Computed values

According to r2SCAN+U, AlTi$_2$O$_4$ (I$\bar{4}$, No. 82) has a mean Bader charge (Al) of 2.56 e, a mean Bader charge (Ti) of 1.81 e and a mean Bader charge (O) of -1.55 e.
According to r²SCAN, orthorhombic barium metaniobate (C222$_1$, No. 20) has a mean Bader charge (Ba) of 1.67 e, a mean Bader charge (Nb) of 2.86 e and a mean Bader charge (O) of -1.23 e.
At the r²SCAN level, Y3MnAu5 (R-3) shows a mean Bader charge (Y) of 1.82 e, a mean Bader charge (Mn) of 0.87 e and a mean Bader charge (Au) of -1.26 e.
According to r²SCAN, MnFe$_2$SnC (C2/m, No. 12) has a mean Bader charge (Mn) of 0.71 e, a mean Bader charge (Fe) of 0.49 e, a mean Bader charge (Sn) of -0.17 e and a mean Bader charge (C) of -1.52 e.
At the r²SCAN level, Ca2CuSi2 (C2/m) shows a mean Bader charge (Ca) of 1.35 e, a mean Bader charge (Cu) of -0.46 e and a mean Bader charge (Si) of -1.12 e.
According to r2SCAN+rVV10, CrH$_{16}$C$_8$O$_2$Br$_2$ (P$\bar{1}$, No. 2) has a mean Bader charge (Cr) of 1.38 e, a mean Bader charge (H) of 0.04 e, a mean Bader charge (C) of 0.21 e, a mean Bader charge (O) of -1.13 e and a mean Bader charge (Br) of -0.69 e.
At the r²SCAN level, Ga$_{27}$As$_{26}$N (F$\bar{4}$3m, No. 216) shows a mean Bader charge (Ga) of 0.79 e, a mean Bader charge (As) of -0.77 e and a mean Bader charge (N) of -1.48 e.
At the r²SCAN level, LaAgAu (Immm, No. 71) shows a mean Bader charge (La) of 1.58 e, a mean Bader charge (Ag) of -0.55 e and a mean Bader charge (Au) of -1.03 e.